Simulation summary

crystal	symmetry	method	result
AlHf2NaO6	No. 123	DFT-r2SCAN	unit cell volume (10 atoms) 128.7 Å³
Ag6Hf3TiZr2	No. 35	PET-MAD-S 1.6 (machine-learned potential)	unit cell volume (24 atoms) 461.0 Å³; volume per atom 19.21 Å³
CoPt	No. 129	PET-OMat-S (machine-learned potential)	unit cell volume 53.51 Å³; number of atoms in the cell 4
HfMgPdZr	No. 99	r2SCAN+SOC	unit cell volume (4 atoms) 79.62 Å³
antifluorite Na2Se	No. 225	DFT (LDA)	unit cell volume 294.4 Å³; number of atoms in the cell 12
CaSe2Y	No. 123	DFT (LDA)	unit cell volume 92.24 Å³; number of formula units Z 1
CuB2O4	I-42d	DFT-r2SCAN	unit cell volume (Z = 12) 741.7 Å³
Al11Ti5	No. 99	OFR2	unit cell volume (Z = 1) 248.2 Å³
Co2GeSi2	No. 164	DFT-r2SCAN	unit cell volume (5 atoms) 61.25 Å³; volume per atom 12.25 Å³
Ba2HfO4	Pbam	r2SCAN+rVV10	unit cell volume (14 atoms) 232.6 Å³
AuCNb2	No. 194	DFT-HSE06	unit cell volume (8 atoms) 118.3 Å³
Li9Bi2Sb	Immm	DFT-PBEsol	unit cell volume 430.7 Å³; number of formula units Z 2
A15 IrMo3	-	BEEF-vdW	unit cell volume (Z = 2) 124.9 Å³
AlAsIn3P3	No. 38	SevenNet-0 (machine-learned potential)	unit cell volume 409.8 Å³; number of formula units Z 2; volume per atom 25.61 Å³
B2Os2Y	No. 70	DFT-r2SCAN	unit cell volume (Z = 8) 582.0 Å³; volume per atom 14.55 Å³
black orthorhombic CsI3Pb	-	DFT-PBE	unit cell volume (Z = 4) 969.6 Å³
BCLuNi	No. 129	DFT-r2SCAN	unit cell volume 90.79 Å³; number of atoms in the cell 8
BaSn2Sr5Te8	No. 38	DFT-PBEsol	unit cell volume 1153 Å³; number of formula units Z 2
OZn	-	DFT-PBEsol	unit cell volume (Z = 2) 47.55 Å³
NiCuTe	F-43m	TM	unit cell volume 191.2 Å³; number of formula units Z 4; volume per atom 15.93 Å³
Cd2GeP4Si	No. 82	DFT-r2SCAN	unit cell volume 349.3 Å³; number of formula units Z 2
CaFe8In4O24V2	No. 12	r2SCAN+U	unit cell volume 944.6 Å³; number of formula units Z 2
Pd3Zr	No. 139	EAM (force field)	unit cell volume 137.0 Å³; number of formula units Z 2; volume per atom 17.13 Å³
Ag5CuSr6Zn6	No. 189	r2SCAN+D3(BJ)	unit cell volume 424.6 Å³; number of formula units Z 1; volume per atom 23.59 Å³